DFT results

crystal  space group  system  theory  remark  surface energy per unit area [J/m^2]
Ba₂AlSbTe₂  Pnma  (102) surface plane  r2SCAN+rVV10  may be polar  0.62